DFT results

r²SCAN gives Sr2MnZn3Ge4 (space group #115) a plasma energy ħω_p of 4.24 eV, an rms electron group velocity at EF of 9.94 ×10⁵ m/s, a figure of merit ρ0λ of 30.8 ×10⁻¹⁶ Ω m², a plasma frequency along the direction where it is lowest of 0.41 eV, a ħω_p (max) of 5.18 eV and a ρ × λ (best axis) of 20.7 ×10⁻¹⁶ Ω m². r2SCAN+rVV10 with HSE06 band edges gives niobium incorporated on the molybdenum sublattice in trigonal HfMo2O8 (space group #163) a luminescence band width at 300 K for capture of an electron by the defect with charge 0 of 0.75 eV. r²SCAN predicts that TiGe (space group #198) has a V/N of 16.3 Å3/atom. HSE06 predicts that a vacancy on the aluminum sublattice in ordered In0.5Al0.5Sb (space group #115) has a (+3/+1) level relative to the valence band maximum of 0.02 eV, a (+3/+1) level's depth below the conduction band minimum of 1.24 eV, a (+1/-2) level relative to the valence band maximum of 0.54 eV, a (+1/-2) level's depth below the conduction band minimum of 0.72 eV, a (-2/-3) level relative to the valence band maximum of 0.72 eV and a (-2/-3) level's depth below the conduction band minimum of 0.54 eV.